Calculated properties

## Y8C3NSe4 (space group R-3m), Cl substituting for Se (site 1 of 2), 1 in 8
r²SCAN+D3(BJ)-ATM results
DOS near E_F (about ±0.4 eV): 0.211 states/eV per atom